DFT results

Calculations on Sc3BiSb2 [P6_3/mmc, No. 194] with r²SCAN yield a conventional cell volume (12 atoms) of 313.7 Å³.

With r²SCAN, we obtain for CsK2Cu3Sb2 [R-3m, No. 166] a conventional cell volume (hexagonal axes, 24 atoms) of 720.7 Å³.

Calculations on In3GaAs4 [Pmm2] with PET-OMAD-S+D3(BJ) (machine-learned potential) yield a conventional cell volume of 207.6 Å³, a number of formula units Z of 1 and a volume per atom of 25.95 Å³.

Calculations on 1T-titanium diselenide [P-3m1, No. 164] with r2SCAN+D3(BJ) yield a conventional cell volume of 65.30 Å³ and a number of formula units Z of 1.

Calculations on gray arsenic with LDA yield a conventional cell volume (hexagonal axes) of 122.8 Å³ and a number of atoms in the cell of 6.

With r2SCAN+rVV10, we obtain for 4H(b)-tantalum diselenide a conventional cell volume (Z = 4) of 264.5 Å³ and a volume per atom of 22.04 Å³.

With r²SCAN, we obtain for Sc2InAl2N5 [Immm, No. 71] a conventional cell volume of 211.5 Å³, a number of formula units Z of 2 and a volume per atom of 10.57 Å³.

With SevenNet-l3i5 (machine-learned potential), we obtain for manganese gallate (MnGa2O4) [C2/m, No. 12] (remark: not the ground state) a conventional cell volume of 157.1 Å³ and a number of atoms in the cell of 14.

With r²SCAN, we obtain for TbCuTe2 [P3m1, No. 156] a conventional cell volume (Z = 1) of 112.9 Å³.

With r²SCAN, we obtain for Au14GeSb [Amm2] a conventional cell volume (Z = 2) of 577.6 Å³.

With r²SCAN, we obtain for Mg3Ru2 [P4_132, No. 213] a conventional cell volume of 330.2 Å³, a number of formula units Z of 4 and a volume per atom of 16.51 Å³.

Calculations on Mg2GeSe4 [Fd-3m, No. 227] with PBEsol yield a conventional cell volume (Z = 8) of 1279 Å³.